Calculated properties

| Formula | Symmetry | Functional | Plasma frequency [eV] | Rms Fermi velocity [×10⁵ m/s] | Resistivity times mean free path [×10⁻¹⁶ Ω m²] | Lowest plasma frequency [eV] | Highest plasma frequency [eV] | Resistivity times mean free path along best axis [×10⁻¹⁶ Ω m²] |
|---|---|---|---|---|---|---|---|---|
| Pt₂PdSr₆ | P-31m, no. 162 | r2SCAN meta-GGA | 2.15 | 3.69 | 43.1 | 1.62 | 2.37 | 36.8 |
| CaLaCu10 | Pmmm | r2SCAN meta-GGA | 4.62 | 5.24 | 13.3 | 3.50 | 6.04 | 8.67 |
| Ca3Mg2Al4 | C2/m | r2SCAN meta-GGA | 3.13 | 5.29 | 28.5 | 2.65 | 3.57 | 23.5 |
| Rh₃LaSb | Cmcm, no. 63 | r2SCAN meta-GGA | 3.26 | 3.51 | 18.1 | 2.51 | 3.58 | 15.0 |
| NiMo₄V₅ | P4/mmm, no. 123 | r2SCAN meta-GGA | 4.93 | 4.14 | 9.65 | 3.99 | 5.34 | 8.13 |
| CdPtPd₂ | Cmmm, no. 65 | r2SCAN meta-GGA | 5.97 | 5.96 | 8.87 | 5.01 | 6.97 | 6.46 |
| Sc₆PSe₂S₃ | C2/m, no. 12 | r2SCAN meta-GGA | 3.38 | 4.64 | 21.2 | 2.78 | 3.96 | 16.1 |
| InAg₂Sc₂ | P4/mbm, no. 127 | r2SCAN meta-GGA | 3.73 | 4.14 | 15.8 | 2.60 | 5.32 | 8.21 |
| Ir3ZnB2 | Pmma | r2SCAN meta-GGA | 4.79 | 6.03 | 13.5 | 3.49 | 5.65 | 9.88 |
| CuPtPd₂ | Cmmm, no. 65 | r2SCAN meta-GGA | 6.79 | 5.17 | 6.20 | 6.30 | 7.59 | 5.17 |
| Rh₃YSi₂ | Imma, no. 74 | r2SCAN meta-GGA | 2.67 | 5.28 | 39.0 | 1.86 | 3.76 | 22.7 |
| Sc4Pd2Pt | R-3m | r2SCAN meta-GGA | 3.42 | 3.77 | 16.8 | 3.28 | 3.49 | 16.1 |
| Ba2Eu3Cu2Mn2O12 | I4/mmm | r2SCAN+U | 1.41 | 1.42 | 77.0 | 0.11 | 1.72 | 51.7 |
| La₅ON₄ | Immm, no. 71 | r2SCAN meta-GGA | 3.35 | 6.71 | 30.0 | 2.92 | 3.60 | 25.5 |
| CaAuBi2 | I4/mmm | r2SCAN+rVV10 | 4.66 | 6.87 | 16.9 | 3.90 | 5.00 | 15.1 |
| Cr₃NiS₆ | R-3, no. 148 | r2SCAN meta-GGA | 1.99 | 2.47 | 33.0 | 1.99 | 2.00 | 31.7 |